DFT results

DFT (r2SCAN) predicts that Gd2MgTl in Fm-3m has a Gd 5d orbital occupancy per atom of 2.3, a gadolinium 5d band centre (filled states only, Fermi level at zero) of -1.46 eV, a Gd 4f orbital occupancy per atom of 7.0, a gadolinium 4f band centre (filled states only, Fermi level at zero) of -5.71 eV, a Tl 6s orbital occupancy per atom of 1.4 and a thallium 6s band centre (filled states only, Fermi level at zero) of -6.91 eV.
hybrid DFT (HSE06) gives K2NaVCl6 in Fm-3m a computed bandgap of 2.97 eV.
r2SCAN+rVV10 gives C5H5N5O (guanine) in P21/c a N 2p orbital occupancy per atom of 3.5 and an occupied N 2p band center relative to the valence band maximum of -5.32 eV.
r2SCAN+rVV10 predicts that SrF2 (111) (Fm-3m)/ZrO2 (111) (Fm-3m) has a work of separation of 0.806 J m⁻², a minimum atom–atom distance between film and substrate of 2.07 Å and an interface dipole (ID) of -1.03 eV.
r2SCAN+rVV10 gives glassy ZrHfBaON (21.3 at.% Zr, 15 at.% Hf, 3.2 at.% Ba, 30.3 at.% O and 30.3 at.% N) (remark: a learned potential made the glass) a specific heat capacity in the harmonic approximation at 500 K of 0.376 J g⁻¹ K⁻¹ and a specific heat capacity in the harmonic approximation at 600 K of 0.388 J g⁻¹ K⁻¹.
r2SCAN+U predicts that La2MnO6 in C2/c has an average volume of lanthanum atoms by Bader partitioning of 18.5 Å^3, an average volume of manganese atoms by Bader partitioning of 7.1 Å^3 and an average volume of oxygen atoms by Bader partitioning of 14.0 Å^3.
r2SCAN+rVV10 gives Sr3Au4Sb4 in Immm a DOS at the Fermi level of 0.29 per eV per atom.
r2SCAN with HSE06 band edges predicts that the Zn self-interstitial (Zn_i) in Ca5ZnO6 in C2/m (at the defect's most favorable μ limit) (remark: further charges may be stable) has a formation energy (charge +2, Fermi level at VBM) of -3.46 eV and a formation energy (charge 0, Fermi level at VBM) of 3.85 eV.
DFT (PBEsol) predicts that ZrHfRu2 in Fm-3m has an atomic volume of 16.7 Å³/atom.
hybrid DFT (HSE06) gives Ba3CrHf2O9 in C2/m a computed bandgap of 2.12 eV.
SevenNet-0 (machine-learned potential) predicts that neutral Pt on the Ge site (Pt_Ge) (site 3 of 3) in Pd4PtNiGe3 in P1 (27-atom supercell, referenced to the pure elements) has a formation energy of 1.72 eV.
r2SCAN+rVV10 shifted to the HSE06 gap gives MgPu2I6 in C2/m a RI (long-wavelength limit) of 2.63, a high-frequency relative permittivity of 6.92, a refractive index at 589 nm of 1.74, a birefringence Δn at long wavelengths of 0.993, a birefringence at 589 nm of 1.091 and a direct absorption onset at α = 1 μm⁻¹ of 1.10 eV.